Crystal  Method  Remark  Electron injection barrier [eV]
I-43d Y2C3(100) on Pa-3 PtAs2(100)  r2SCAN+rVV10 with HSE06 band edges  this method failed a lab check: a barrier's change between two metals on one substrate  0.34